compound & symmetry & case & functional & result \\
\hline
GdO9Ta3 & C2/m & 155Gd Mössbauer resonance & r²SCAN & Gd IS (vs. SmPd3 source) 0.61 mm/s; Mössbauer quadrupole coupling of gadolinium 7.54 mm/s; gadolinium electric field gradient (Vzz) 17.1 ×10²¹ V/m²; quadrupole asymmetry parameter for gadolinium 0.46 \\
CeGdO2S & P3m1 & 155Gd Mössbauer spectrum & r²SCAN & Gd IS (vs. SmPd3 source) 0.54 mm/s; Mössbauer quadrupole coupling of gadolinium 0.43 mm/s; gadolinium electric field gradient (Vzz) 0.97 ×10²¹ V/m²; quadrupole asymmetry parameter for gadolinium 0.00 \\
GdBi3V4O16 & C222 & 155Gd Mössbauer spectrum & r²SCAN & Gd IS (vs. SmPd3 source) 0.61 mm/s; Mössbauer quadrupole coupling of gadolinium 2.75 mm/s; gadolinium electric field gradient (Vzz) 6.25 ×10²¹ V/m²; quadrupole asymmetry parameter for gadolinium 0.21 \\
C15 GdFe2 & Fd-3m & 155Gd Mössbauer spectrum & r²SCAN & Gd IS (vs. SmPd3 source) 0.06 mm/s; Mössbauer quadrupole coupling of gadolinium 0.00 mm/s \\
GdHIF & R-3m & 155Gd Mössbauer spectrum & r²SCAN+rVV10 & Gd IS (vs. SmPd3 source) 0.63 mm/s; Mössbauer quadrupole coupling of gadolinium 1.12 mm/s; gadolinium electric field gradient (Vzz) 2.55 ×10²¹ V/m²; quadrupole asymmetry parameter for gadolinium 0.01 \\
Ag3Br6Gd & C2 & 155Gd Mössbauer resonance & r²SCAN+rVV10 & Gd IS (vs. SmPd3 source) 0.52 mm/s; Mössbauer quadrupole coupling of gadolinium 0.75 mm/s; gadolinium electric field gradient (Vzz) 1.70 ×10²¹ V/m²; quadrupole asymmetry parameter for gadolinium 0.36 \\